{"compound": "La4CuMn3P3O4Te", "space_group": "#25", "method": "r2SCAN meta-GGA", "total spin moment [μB per formula unit]": 0.00}